CsAgF5 (Cmmm) by r²SCAN => volume of the unit cell 251.4 Å³, number of atoms in the cell 14
V2TeO7 (P2_13) by r²SCAN => unit cell volume 668.4 Å³, number of atoms in the cell 40
Mo3Cr (P4/nmm) by r²SCAN => unit cell volume 120.6 Å³, number of atoms in the cell 8, volume per atom 15.07 Å³
Mg3Au (P6_3/mmc) by PBE => volume of the unit cell (8 atoms) 154.8 Å³
Cs2TlTaSe4 (I-42m) by HSE06 => cell volume V (Z = 2) 617.9 Å³
Y5Os3 (P4/ncc) by r²SCAN => unit-cell volume (32 atoms) 747.2 Å³, volume per atom 23.35 Å³
Pb2ZrSnO6 (I4/m) by SevenNet-0 (machine-learned potential) => volume of the unit cell (20 atoms) 285.9 Å³
Sc2Rh3Zn (P-3m1) by r²SCAN => volume of the conventional unit cell (6 atoms) 91.74 Å³
Hf2Ag (I4/mmm) by PET-OMat-S (machine-learned potential) => volume of the conventional unit cell (6 atoms) 124.5 Å³, volume per atom 20.74 Å³
Hg3ZnTe4 (Amm2) by PBEsol => cell volume (16 atoms) 523.6 Å³
MgCdAt4 (I4_1/a) by r2SCAN+D3(BJ) => cell volume V 1051 Å³, number of formula units Z 4
TaNbC2 (P-6m2) by PET-OMAD-S (machine-learned potential) => cell volume 43.66 Å³, number of formula units Z 1, volume per atom 10.92 Å³
In2HfSiO7 (Cm) by r²SCAN => volume of the unit cell (22 atoms) 297.6 Å³
carbon dioxide (Pbcn) by LDA => unit cell volume (Z = 4) 149.4 Å³
BiSc2SbO8 (Cmmm) by r²SCAN => unit cell volume (Z = 2) 296.4 Å³
Ni12SnSi3 (P4/mmm) by SevenNet-0 (machine-learned potential) => unit cell volume (16 atoms) 180.3 Å³